DFT results

According to r2SCAN, YScAg [I4mm, tetragonal] has a states at the Fermi level per eV per atom of its element (Y 4d) of 0.81, a states at the Fermi level per eV per atom of its element (Sc 3d) of 0.87 and a states at the Fermi level per eV per atom of its element (Ag 4d) of 0.062.